Task: estimate the DFT-r2SCAN result for La2Pd4SnSb3 [P-4m2].
Answer: (ρλ)_max (worst transport axis) 33.7 ×10⁻¹⁶ Ω m²

Q: What does DFT-r2SCAN give for BaPd2SnAs [I4/mmm]?
A: The real dielectric function ε1(633 nm) is -3.1 and the dielectric loss factor ε″ at 633 nm wavelength is 13.

Q: What does DFT-r2SCAN give for Ca2 Na2 O10 Ta3 [I4/mmm, tetragonal]?
A: The hyperbolic window width is 1.24 eV and the ⟨ε2^inter⟩ (800–2500 nm) is 1.1.

Task: estimate the DFT-r2SCAN result for antipolar orthorhombic ZrO2 (at 600 K).
Answer: cutoff frequency for 50% of the phonon heat transport in 100 nm grains 111 cm⁻¹ and cutoff frequency for 90% of the phonon heat transport in 100 nm grains 416 cm⁻¹

Task: estimate the DFT-HSE06 result for Cr3 F19 Sr5 [P1, triclinic].
Answer: calculated energy gap 4.7 eV

Q: What does DFT-r2SCAN give for YSc2Ga [Cmcm]?
A: The mean Bader atomic volume of yttrium is 21.9 Å3, the mean Bader atomic volume of scandium is 19.9 Å3 and the mean Bader atomic volume of gallium is 35.4 Å3.

Task: estimate the DFT-r2SCAN result for InGaAs2(110) with a PdGe overlayer.
Answer: interfacial energy 0.72 J/m2

Task: estimate the DFT-r2SCAN result for Ba1 Ni2 Sb2 [I4/mmm, tetragonal].
Answer: R(450 nm) 29 %, R(550 nm) 37 %, R(633 nm) 46 % and R(650 nm) 49 %

Task: estimate the GW (G0W0@r2SCAN) result for Al4 C1 O4 [Cmc2_1, orthorhombic].
Answer: lowest photon energy hν with α ≥ 10 μm⁻¹ 6.872 eV, optical reflectance for 589 nm light 6.784 %, refractive index at 589 nm 1.704, absorption index k at 589 nm 0.000, refractive index at 193 nm 2.069 and absorption index k at 193 nm 0.089
In experiments on Al4 C1 O4 (orthorhombic), the refractive index is 1.985 (at 589 nm, least principal value).

Task: estimate the DFT-r2SCAN result for CaBi2ZrO6 [R3].
Answer: static k value 32

Task: estimate the r2SCAN+rVV10 result for Hg1 P1 Sb1 Sr2 [Cmc2_1, orthorhombic].
Answer: V/N 30 Å³/atom

Q: What does DFT-r2SCAN give for Nb1 Si6 Ta1 W1 [Fmm2, orthorhombic]?
A: The bulk resistivity at room temperature is 13 uOhm cm.

Q: What does r2SCAN+U give for Cr1 Fe4 Li1 O8 [C2/m, monoclinic]?
A: The E_form is -1.9 eV atom⁻¹.

Q: What does DFT-r2SCAN give for PdCuGa4 [I4/mcm]?
A: The Pd 4d orbital occupancy per atom is 9.2, the centroid of the occupied Pd 4d PDOS (EF = 0) is -4.10 eV, the Cu 3d orbital occupancy per atom is 9.7, the centroid of the occupied Cu 3d PDOS (EF = 0) is -3.31 eV, the Ga 4s orbital occupancy per atom is 1.2 and the centroid of the occupied Ga 4s PDOS (EF = 0) is -6.01 eV.

Task: estimate the DFT-r2SCAN result for boron incorporated on the phosphorus sublattice (B(P)) (site 1 of 3) in As3 Nb1 P3 Ta5 [P3m1, trigonal] (1 in 9).
Answer: unit-cell edge length a 3.350 angstrom, unit-cell edge length c 20.30 angstrom, average bond length at the dopant site (6 nearest neighbors) 2.408 angstrom and change in cell volume per atom -0.899 %

Q: What does r2SCAN with HSE06 band edges give for a rhodium monovacancy (V(Rh)) in Bi1 Rh1 S1 [P2_13, cubic] (in the growth that favours it most) (remark: further charges may be stable)?
A: The midgap formation energy is 1.81 eV.

Task: estimate the DFT-r2SCAN result for MgRh4Zn5 [C2/m].
Answer: mean Bader atomic volume of magnesium 5.0 Å3, mean Bader atomic volume of rhodium 18.0 Å3 and mean Bader atomic volume of zinc 11.9 Å3

Q: What does r2SCAN+SOC give for Hf1 Se4 V1 [P-3m1, trigonal] (1 + 1 superlattice)?
A: The magnetic moment is 0.2 μB/atom.

Q: What does r2SCAN+U give for MnAsO4·H2O [C2/c, monoclinic]?
A: The calculated energy gap is 2.2 eV.

Task: estimate the r2SCAN+rVV10 result for Pt3Sn(111) on top of Sr-terminated SrSnO3(010) (orthorhombic perovskite type) (remark: this method failed a lab check: a work of adhesion's change between two substrates).
Answer: work of interfacial separation per unit area 1.16 J/m2, metal–substrate work of adhesion Wa (not exceeding 2σ_metal) 1.16 J/m2 and Young–Dupré contact angle 109 degrees

Task: estimate the DFT-r2SCAN result for a small electron polaron in rock-salt ScN (remark: no self-trapped carrier was found).
Answer: self-trapping energy 0.00 eV

Q: What does r2SCAN+rVV10 with HSE06 band edges give for a cubic LaSe(100)/cubic GeTe(100) stack (remark: this method failed a lab check: a barrier's change between two metals on one substrate)?
A: The Ec − EF at the interface is -0.0429 eV and the EF − Ev at the interface is 0.324 eV.

Q: What does r2SCAN+rVV10 give for I1 Te1 Y1 [Pmmn, orthorhombic]?
A: The hydrostatic pressure coefficient of the energy gap is -143 meV/GPa, the calculated slope of Eg versus the natural logarithm of volume is 2.61 eV, the calculated direct-gap volume deformation potential aV is 2.15 eV and the bulk modulus B is 18.2 GPa.

Q: What does DFT-r2SCAN give for Al1 Ga3 N4 [P-43m, cubic]?
A: The rms vibrational amplitude of gallium along a single axis at T = 298 K is 0.057 angstrom, the rms vibrational amplitude of aluminum along a single axis at T = 298 K is 0.057 angstrom and the rms vibrational amplitude of nitrogen along a single axis at T = 298 K is 0.061 angstrom.